| formula | symmetry | method | result |
|---|---|---|---|
| Sr2NiNbO6 | I4/m | r2SCAN | volume of the unit cell (20 atoms) 239.8 Å³; volume per atom 11.99 Å³ |
| FeTa2Zr | P4/mmm | SevenNet-l3i5 (machine-learned potential) | unit cell volume (4 atoms) 70.26 Å³ |
| BSe | R-3m | r²SCAN+rVV10 | cell volume V (hexagonal axes) 195.2 Å³; number of atoms in the cell 12 |
| PbRb6Br8 | R-3 | r²SCAN+rVV10 | volume of the conventional unit cell (hexagonal axes, Z = 3) 1719 Å³ |
| Sc2HgSe4 | P-42m | B1WC | unit cell volume 198.3 Å³; number of formula units Z 1 |
| Sn3Pd2RhLa3 | P-62m | r2SCAN | cell volume V 213.3 Å³; number of atoms in the cell 9 |
| AgSr2Sb | R-3m | TM | volume of the conventional unit cell (hexagonal axes, Z = 3) 362.8 Å³ |
| As10Te3 | R-3m | rev-vdW-DF2 | volume of the conventional unit cell (hexagonal axes, 39 atoms) 937.8 Å³; volume per atom 24.05 Å³ |
| TiHfO4 | F-43m | LDA | unit cell volume 631.2 Å³; number of formula units Z 4 |
| Hf2NSe | R3m | TM | volume of the conventional unit cell (hexagonal axes) 180.6 Å³; number of formula units Z 3; volume per atom 15.05 Å³ |
| SnPbSe2 | R-3m | r2SCAN | cell volume V (hexagonal axes, Z = 3) 340.9 Å³ |
| tetragonal TiCaO3 perovskite | - | rigid-ion Morse (force field) | cell volume V (20 atoms) 225.7 Å³ |
| 2H-MoSSe | - | rev-vdW-DF2 | conventional cell volume 114.5 Å³; number of formula units Z 2; volume per atom 19.08 Å³ |
| LaZnSbO | P4/nmm | PBEsol | cell volume (8 atoms) 165.1 Å³ |
| LiVP2O7 | P21 | r²SCAN+U | cell volume V 260.0 Å³; number of atoms in the cell 22 |
| wulfenite (MoPbO4) | - | PET-OMat-S (machine-learned potential) | unit cell volume (Z = 4) 372.3 Å³ |
| HgMg3Te4 | P-43m | SG4 | volume of the unit cell 268.3 Å³; number of formula units Z 1 |
| In2TlCsCl4 | P2/m | r²SCAN+rVV10 | conventional cell volume 272.9 Å³; number of atoms in the cell 8; volume per atom 34.12 Å³ |
| Ag3Sb | Pmmn | PET-OMAD-S (machine-learned potential) | volume of the conventional unit cell (8 atoms) 149.0 Å³ |
| Nd3Cr2Si7 | R-3m | PBE | cell volume (hexagonal axes, Z = 3) 632.9 Å³ |
| TiSi2O6 | C2 | rigid-ion Morse (force field) | volume of the conventional unit cell (18 atoms) 258.4 Å³; volume per atom 14.35 Å³ |
| In2PdMg5 | I4/mmm | r2SCAN | conventional cell volume 321.9 Å³; number of atoms in the cell 16 |
| B2 AlIr | Pm-3m | PW91 | cell volume (2 atoms) 27.62 Å³ |
| tau-MnAl | P4/mmm | r2SCAN | cell volume (Z = 1) 27.92 Å³ |